Calculated properties

| crystal | symmetry | method | E_above_hull [meV atom⁻¹] | E_coh [eV per atom] | total DOS at the Fermi energy [per eV per atom] | Sommerfeld constant without mass enhancement [mJ/(mol K²)] | calculated density [g cm⁻³] |
|---|---|---|---|---|---|---|---|
| Co21Mn2B6 | Fm-3m | DFT-r2SCAN | 44 | 5.04 | 0.87 | 59.7 | 8.31 |